{"formula": "cubic ScCo2Sn", "sg": "Fm-3m", "case": "under 20 GPa", "xc": "PET-OMat-S (machine-learned potential)", "lowest Γ-point phonon frequency excluding acoustic modes (imaginary reported as negative) [cm⁻¹]": 223.2}
{"formula": "monoclinic SrMoO4", "sg": "P2_1/c", "case": "La dopant on a Sr site", "xc": "r2SCAN with HSE06 band edges", "remark": "further charges may be stable", "luminescence band width at room temperature for capture of a hole by the defect with charge 0 [eV]": 0.73}